First-principles data

Ti6CN2O3 (C2/m) was studied in MACE-MPA-0 (machine-learned potential), where its unit cell volume equals 237.3 Å³ and its number of atoms in the cell equals 24.

Within PBEsol, Hf2RuAl3 (P63/mmc) is found to have a unit cell volume (12 atoms) of 198.3 Å³.

RbCrCl3 (Cmcm) was studied in HSE06, where its unit cell volume equals 557.2 Å³, its number of formula units Z equals 4 and its volume per atom equals 27.86 Å³.

Within optB88-vdW, AgAuS (Cmcm) (remark: doubtful: it relaxed to a cell whose proportions differ from the given one's by over 8%) is found to have a unit cell volume of 238.3 Å³, a number of formula units Z of 4 and a volume per atom of 19.86 Å³.

Within PBE, Tm2Fe3Ge3 (Amm2) is found to have a unit cell volume (32 atoms) of 535.4 Å³.

Cr4GeS8 (F-43m) was studied in PET-OMat-S (machine-learned potential), where its unit cell volume equals 847.0 Å³ and its number of atoms in the cell equals 52.

Within r2SCAN, Zn3As2 (R-3c) is found to have a unit cell volume (hexagonal axes) of 560.7 Å³ and a number of atoms in the cell of 30.

VPt6In (P4/mmm) was studied in r2SCAN, where its unit cell volume equals 123.7 Å³ and its number of atoms in the cell equals 8.

Ge11Sn3 (Cm) was studied in PBEsol, where its unit cell volume (Z = 2) equals 706.6 Å³.

HfRhCuSi2 (F222) was studied in r2SCAN, where its unit cell volume equals 290.1 Å³ and its number of formula units Z equals 4.

ordered In0.8Al0.2P0.2As0.8 (Imm2) was studied in PBEsol, where its unit cell volume equals 528.9 Å³, its number of atoms in the cell equals 20 and its volume per atom equals 26.45 Å³.

Within PET-OMat-S (machine-learned potential), MnTiF6 (R-3) is found to have a unit cell volume (hexagonal axes, 24 atoms) of 377.7 Å³.